Simulation summary

Q: What does PBEsol give for monoclinic Zn2AgCuRb2Se4 (space group C2/m, #12)?
A: The volume of the conventional unit cell is 517.4 Å³, the number of formula units Z is 2 and the volume per atom is 25.87 Å³.

Task: estimate the MEAM (force field) result for orthorhombic Ni2FeCr (space group Pmmm, #47).
Answer: volume of the conventional unit cell 45.76 Å³ and number of atoms in the cell 4

Q: What does r2SCAN give for TaRh2Al (space group P4/mmm)?
A: The volume of the conventional unit cell (Z = 1) is 57.61 Å³ and the volume per atom is 14.40 Å³.

Task: estimate the PBEsol result for cubic Bi12TlO20 (space group I23, #197).
Answer: volume of the conventional unit cell 1048 Å³ and number of atoms in the cell 66

Task: estimate the PBEsol result for cubic InMo3 (space group Pm-3n, #223).
Answer: volume of the conventional unit cell 129.7 Å³ and number of atoms in the cell 8

Q: What does r2SCAN give for cubic NpB6 (space group Pm-3m, #221)?
A: The volume of the conventional unit cell (7 atoms) is 69.09 Å³.

Task: estimate the PBE result for beta-brass (CuZn) (space group Pm-3m).
Answer: volume of the conventional unit cell (2 atoms) 25.91 Å³

Task: estimate the r2SCAN+U result for tetragonal W2TiO6 (space group P4_2/mnm, #136).
Answer: volume of the conventional unit cell (Z = 2) 202.7 Å³ and volume per atom 11.26 Å³

Task: estimate the PBE result for orthorhombic Ga9Mn3Nd2 (space group Cmcm, #63).
Answer: volume of the conventional unit cell 986.7 Å³ and number of formula units Z 4

Q: What does r2SCAN give for Li11Nb12O36 (space group P1)?
A: The volume of the conventional unit cell is 637.8 Å³ and the number of formula units Z is 1.

Q: What does rev-vdW-DF2 give for trigonal AlSrGeH (space group P3m1, #156)?
A: The volume of the conventional unit cell (4 atoms) is 78.90 Å³.

Task: estimate the PBE+D3(BJ) result for TiSn2S4Se2 (space group P-3m1).
Answer: volume of the conventional unit cell (Z = 1) 199.5 Å³

Task: estimate the r2SCAN result for tetragonal Al4CO4 (space group I-4, #82).
Answer: volume of the conventional unit cell 210.1 Å³ and number of atoms in the cell 18

Q: What does r2SCAN+U give for Li2Co(PO4)F (space group Pnma)?
A: The volume of the conventional unit cell is 720.7 Å³ and the number of atoms in the cell is 72.

Task: estimate the PBE+U+D3 result for hexagonal CuLaOS (space group P-6m2, #187).
Answer: volume of the conventional unit cell (Z = 1) 81.71 Å³

Task: estimate the r2SCAN result for monoclinic ZnAg2SiS4 (space group C2, #5).
Answer: volume of the conventional unit cell 332.4 Å³ and number of atoms in the cell 16

Q: What does GFN1-xTB (tight binding) give for tetragonal GaInP2 (space group P-4m2, #115)?
A: The volume of the conventional unit cell is 192.8 Å³ and the number of formula units Z is 2.

Task: estimate the r2SCAN+rVV10 result for Sr3Y2UP6 (space group C2/m).
Answer: volume of the conventional unit cell 605.5 Å³ and number of atoms in the cell 24

Task: estimate the r2SCAN result for Y3Ru(PO4)4 (space group P1).
Answer: volume of the conventional unit cell 269.3 Å³, number of atoms in the cell 24 and volume per atom 11.22 Å³

Task: estimate the PBEsol result for monoclinic Al3Y2BN6 (space group Cm, #8).
Answer: volume of the conventional unit cell (24 atoms) 279.5 Å³ and volume per atom 11.65 Å³

Task: estimate the PBEsol result for orthorhombic WVHfSi6 (space group Fmm2, #42).
Answer: volume of the conventional unit cell 500.4 Å³, number of atoms in the cell 36 and volume per atom 13.90 Å³

Task: estimate the r2SCAN+SOC result for tetragonal Zn3Ca2Sr (space group P4/mmm, #123).
Answer: volume of the conventional unit cell (6 atoms) 156.1 Å³

Q: What does PBE give for trigonal GeSn2 (space group P-3m1, #164)?
A: The volume of the conventional unit cell (6 atoms) is 193.8 Å³.

Q: What does PBEsol give for Sn5GeSe6 (space group C2/m)?
A: The volume of the conventional unit cell (24 atoms) is 612.7 Å³ and the volume per atom is 25.53 Å³.

Q: What does r2SCAN give for cubic Al2Ta3 (space group P4_132, #213)?
A: The volume of the conventional unit cell is 334.6 Å³ and the number of atoms in the cell is 20.

Task: estimate the r2SCAN+SOC result for Cu6InGa (space group P-6m2).
Answer: volume of the conventional unit cell 104.0 Å³, number of formula units Z 1 and volume per atom 13.01 Å³

Q: What does HSE06 give for tetragonal Al2Sc2La3BO12 (space group I4_1/acd, #142)?
A: The volume of the conventional unit cell is 1963 Å³, the number of formula units Z is 8 and the volume per atom is 12.27 Å³.

Task: estimate the r2SCAN+rVV10 result for Bi2TeS2 (space group R-3m).
Answer: volume of the conventional unit cell (hexagonal axes, 15 atoms) 433.9 Å³ and volume per atom 28.93 Å³

Q: What does r2SCAN give for monoclinic ReBaN3 (space group C2/c, #15)?
A: The volume of the conventional unit cell (Z = 8) is 754.4 Å³.

Task: estimate the r2SCAN result for orthorhombic TaTi3C2V2 (space group Pmm2, #25).
Answer: volume of the conventional unit cell (Z = 1) 113.2 Å³

Q: What does PBEsol give for InGa3Al2N6 (space group C222)?
A: The volume of the conventional unit cell is 280.2 Å³ and the number of formula units Z is 2.

Task: estimate the rVV10 result for CdCl2 (space group R-3m).
Answer: volume of the conventional unit cell (hexagonal axes, 9 atoms) 227.3 Å³ and volume per atom 25.26 Å³